Calculated properties

Crystal; Space group; Theory; Result
BaPt2In; R-3m; r2SCAN meta-GGA; "elastic constant C11 133 GPa; elastic constant C12 70.1 GPa; elastic constant C13 27.2 GPa; elastic constant C33 90.2 GPa; elastic constant C44 17.2 GPa; elastic constant C14 -0.7 GPa"
Co2HfSi; Cmcm; r2SCAN meta-GGA; "ΔE_hull 50 meV atom⁻¹; cohesive energy of the solid 5.71 eV/atom; density 10 g/cm^3; formation energy E_f calculated with spin–orbit coupling (SOC) -0.592 eV/atom"